Calculated properties

crystal & symmetry & method & result \\
\hline
orthorhombic Ba$_2$NF & Cccm, orthorhombic & r2SCAN & unit cell volume 735.4 Å³; number of formula units Z 8 \\
monoclinic TaNbSe$_5$ & Pm, monoclinic & r2SCAN & volume of the conventional unit cell (7 atoms) 199.1 Å³ \\
tetragonal PtNi$_6$Al & P4/mmm, tetragonal & PET-OMat-S (machine-learned potential) & volume of the conventional unit cell 93.43 Å³; number of atoms in the cell 8; volume per atom 11.68 Å³ \\
HfNbO4 & R-3m & PBE & unit cell volume (hexagonal axes) 192.0 Å³; number of atoms in the cell 18; volume per atom 10.67 Å³ \\
brookite TiO$_2$ & Pbca, orthorhombic & LDA & unit cell volume (Z = 8) 248.8 Å³; volume per atom 10.37 Å³ \\
RbBiS2 & R-3m & HSE06+D3 & cell volume V (hexagonal axes) 326.3 Å³; number of atoms in the cell 12 \\
tetragonal BiCoO$_3$ & P4mm, tetragonal & r2SCAN & cell volume (5 atoms) 65.55 Å³ \\
monoclinic HfTiS$_3$Se & Pm, monoclinic & rev-vdW-DF2 & unit cell volume 126.7 Å³; number of formula units Z 1 \\
KSiBO4 & C2 & r2SCAN & cell volume V (Z = 4) 335.4 Å³; volume per atom 11.98 Å³ \\
zinc-blende ScN & F-43m & PBEsol & volume of the unit cell (Z = 4) 113.4 Å³; volume per atom 14.18 Å³ \\
cubic GdSi$_3$ & Pm$\bar{3}$m, cubic & r2SCAN & unit-cell volume (4 atoms) 71.24 Å³ \\
hexagonal WRe$_2$S$_6$ & P$\bar{6}$m2, hexagonal & BEEF-vdW & unit cell volume 183.2 Å³; number of atoms in the cell 9 \\